Calculated properties

In3B5As8 (Pm) by PET-MAD-S 1.6 (machine-learned potential) => unit cell volume (Z = 1) 315.7 Å³
L12 Au₃Li by r²SCAN => unit cell volume 66.35 Å³, number of formula units Z 1
L21 Co₂FeAl by GGA-PBE => unit cell volume (Z = 4) 186.3 Å³
cubic Na₃LiBr₄ (Pm3̄m, cubic) by GGA-PBEsol => unit cell volume 197.6 Å³, number of formula units Z 1
tetragonal Cr₈Mn (I4/mmm, tetragonal) by GGA-PBEsol => unit cell volume 200.0 Å³, number of formula units Z 2, volume per atom 11.11 Å³
orthorhombic molybdenum trisulphide (MoS₃) (Pbcn, orthorhombic) by GGA-PBEsol => unit cell volume (32 atoms) 752.7 Å³
BeCl2 (I-43m) by PBE0 => unit cell volume (36 atoms) 952.9 Å³, volume per atom 26.47 Å³
monoclinic fluorosulfonyl azide (N₃SO₂F) (Cc, monoclinic) by r²SCAN+rVV10 => unit cell volume 380.8 Å³, number of formula units Z 4, volume per atom 13.60 Å³
chalcopyrite copper gallium disulfide by HSE => unit cell volume 303.2 Å³, number of atoms in the cell 16
K2ZnZrS4 (P2/m) by LDA => unit cell volume 170.7 Å³, number of atoms in the cell 8
monoclinic NaLaZr₂O₆ (Cm, monoclinic) by LDA => unit cell volume (20 atoms) 270.7 Å³
rhombohedral CsTaN₂Br₆ (R3m, rhombohedral) by r²SCAN+rVV10 => unit cell volume (hexagonal axes) 917.1 Å³, number of formula units Z 3